Simulation summary

We ran DFT-HSE06 on Ag2MoI4O14 [#15] and found that its volume of the conventional unit cell is 1294 Å³ and its number of formula units Z is 4.

We ran PET-OMAD-S (machine-learned potential) on CSi4 [#141] and found that its volume of the conventional unit cell is 312.9 Å³ and its number of atoms in the cell is 20.

We ran DFT-r2SCAN on TiMn2Fe5 [I4/mmm] (remark: doubtful) and found that its volume of the conventional unit cell (Z = 2) is 209.6 Å³.

We ran r2SCAN+U on Gd2Mo4O15 [P-1] and found that its volume of the conventional unit cell is 958.9 Å³ and its number of formula units Z is 3.

We ran HISS on Cu2SnSiS4 [#121] and found that its volume of the conventional unit cell is 320.3 Å³ and its number of atoms in the cell is 16.

When TiW2CrN2 [#99] is calculated with DFT-PBEsol, the volume of the conventional unit cell is 65.73 Å³, the number of formula units Z is 1 and the volume per atom is 10.96 Å³.

When Zn2SnSiN4 [#7] is calculated with r2SCAN+rVV10, the volume of the conventional unit cell is 187.2 Å³ and the number of formula units Z is 2.

When Si3C [P-4m2] is calculated with PET-OMAD-S (machine-learned potential), the volume of the conventional unit cell is 58.38 Å³, the number of atoms in the cell is 4 and the volume per atom is 14.59 Å³.

When Na3TaSe4 [#121] is calculated with DFT-HSE06, the volume of the conventional unit cell is 520.9 Å³, the number of formula units Z is 2 and the volume per atom is 32.56 Å³.

When Ba3SeS2 [#164] is calculated with r2SCAN+rVV10, the volume of the conventional unit cell is 202.5 Å³, the number of atoms in the cell is 6 and the volume per atom is 33.75 Å³.

We ran DFT-r2SCAN on ScTi2Mo2Ru2 [R-3m] and found that its volume of the conventional unit cell (hexagonal axes) is 326.1 Å³, its number of formula units Z is 3 and its volume per atom is 15.53 Å³.

We ran DFT-r2SCAN on KTcSe4 [#88] and found that its volume of the conventional unit cell is 776.2 Å³, its number of atoms in the cell is 24 and its volume per atom is 32.34 Å³.